Simulation summary

compound	space group	functional	result
FePd$_2$Pt	P4/mmm	SevenNet-l3i5 (machine-learned potential)	volume of the unit cell 59.26 Å³; number of formula units Z 1
platinum digermanide	Fm$\bar{3}$m	HSE12s+SOC	volume of the conventional unit cell (Z = 4) 215.0 Å³
CO2	P42/mnm	PBEsol+D3	unit cell volume (Z = 2) 77.46 Å³
PdTa$_2$	I4/mcm	PBEsol	volume of the conventional unit cell 204.4 Å³; number of atoms in the cell 12